Simulation summary

Task: estimate the PBEsol+U result for LaPd$_{3}$B (No. 221).
Answer: volume of the conventional unit cell 82.16 Å³ and number of atoms in the cell 5

Q: What does DFT-PBEsol give for MgZrPd$_{2}$ (No. 139)?
A: The volume of the conventional unit cell (Z = 2) is 135.7 Å³.

Task: estimate the DFT (LDA) result for Mg2SeTe (P3m1).
Answer: conventional cell volume 114.4 Å³ and number of formula units Z 1

Q: What does hybrid DFT (HSE06) give for Sc$_{4}$Sb$_{3}$S (No. 65)?
A: The cell volume V (Z = 2) is 372.8 Å³.

Q: What does r2SCAN+rVV10 give for Pb$_{2}$ZrS$_{4}$ (No. 139)?
A: The volume of the unit cell (14 atoms) is 359.4 Å³.

Task: estimate the PET-MAD-S 1.6 (machine-learned potential) result for Hf$_{2}$Ti$_{3}$ZrN$_{6}$ (No. 164).
Answer: unit cell volume (Z = 1) 128.3 Å³

Task: estimate the GFN1-xTB (tight binding) result for In2PAs (P-4m2).
Answer: unit cell volume 109.0 Å³ and number of formula units Z 1

Task: estimate the DFT (LDA) result for MnNiSn (No. 216).
Answer: unit cell volume (12 atoms) 187.3 Å³